When Nb2ZrSi2C5 in P3m1, #156 (P3m1 ordered phase, 30% dissimilar pairs) is calculated with PET-OMat-S (machine-learned potential), the atomic volume is 13.3 Å³ per atom.
When AgCu7 in Cmmm, #65 is calculated with DFT (r2SCAN), the CIELAB lightness L* is 85, the CIELAB a* is 1, the b* (CIELAB color) is 9 and the C* (CIELAB color) is 9.